Computed values

PBEsol+DMFT predicts that orthorhombic IrV (-2.4% uniaxial strain parallel to [010]) has an electronic heat capacity coefficient γ of 4.402 mJ/(mol K²).